compound	symmetry	theory	remark	formation energy [eV per atom]
Au$_{2}$HgCl$_{2}$Br$_{2}$	C2, no. 5	GGA-PBEsol	-	-0.30
BaSrZr2O6	R3	r²SCAN	-	-3.50
UO(AsO$_{4}$)	C2/c, no. 15	r2SCAN+U	-	-2.47
Sc3Pd2Al	P4/mmm	r²SCAN	-	-0.76
SrCaIr2Fe2Si4	C222	optB86b-vdW	doubtful: it includes the strain energy of another functional's geometry	-0.67
Hf2CoCu	P21/m	r²SCAN	-	-0.23
RbAgRe$_{2}$O$_{8}$	C2/m, no. 12	r²SCAN	-	-1.69
KNa$_{9}$Tl$_{3}$	C2/m, no. 12	r²SCAN	-	-0.08